DFT (PBEsol) predicts that Cd6MnTe7 (space group R3m) has a cell volume V (hexagonal axes) of 1418 Å³, a number of atoms in the cell of 42 and a volume per atom of 33.77 Å³. DFT (PBEsol) predicts that lutetium trifluoride (space group Pm-3m) has a volume of the unit cell (4 atoms) of 76.97 Å³. r2SCAN+rVV10 gives Au4W (space group I4/m) a unit cell volume of 167.5 Å³ and a number of atoms in the cell of 10. PET-OMat-S (machine-learned potential) predicts that OsIn3 (space group P42/mnm) has a conventional cell volume of 372.3 Å³ and a number of formula units Z of 4. PET-OMAD-S (machine-learned potential) predicts that HgS4SiZn (space group I-4) has a volume of the unit cell of 294.9 Å³ and a number of formula units Z of 2. r2SCAN+rVV10 gives AgBr6RbRu (space group C2) a volume of the conventional unit cell of 602.1 Å³ and a number of atoms in the cell of 18. DFT (r2SCAN) predicts that Ge7Zr10 (space group P-31m) has a unit cell volume (17 atoms) of 332.5 Å³ and a volume per atom of 19.56 Å³. DFT (PBE) predicts that rock salt niobium(IV) carbide has a cell volume of 91.51 Å³, a number of atoms in the cell of 8 and a volume per atom of 11.44 Å³. r2SCAN+rVV10 predicts that Mn5O13Sr5 (space group P4/m) has a conventional cell volume of 277.4 Å³ and a number of formula units Z of 1. PET-OMAD-S+D3(BJ) (machine-learned potential) predicts that Hf3SSe5 (space group P3m1) has a conventional cell volume (9 atoms) of 199.0 Å³. DFT (r2SCAN) predicts that Ga2HfIn (space group Cmcm) has a unit cell volume of 3126 Å³ and a number of atoms in the cell of 160. optB88-vdW gives Ba(IO3)2·H2O (space group C2/c) a volume of the unit cell (Z = 4) of 713.3 Å³. r2SCAN+rVV10 gives C10H10Br2O2 (space group Cc) a unit cell volume (96 atoms) of 1033 Å³ and a volume per atom of 10.76 Å³. DFT (r2SCAN) predicts that K3NiO6 (space group P-1) has a unit cell volume (Z = 2) of 347.2 Å³ and a volume per atom of 17.36 Å³. hybrid DFT (HSE06) predicts that CuNb2Ru (space group Cmmm) has a conventional cell volume of 122.0 Å³ and a number of atoms in the cell of 8. DFT (LDA) predicts that vanadia (space group Pmmn) has a unit cell volume of 161.3 Å³ and a number of atoms in the cell of 14.